formula; symmetry; method; total spin moment per formula unit [μB]
trigonal CoNi₂; #164; PBEsol; 2.99
rhombohedral AcBi₁₆O₄₈Sc₁₅; #146; r2SCANh; 0.00
cubic F₆MgTi; #225; PBE0; 0.00
tetragonal Be₂F₈Hf; #118; r²SCAN; 0.00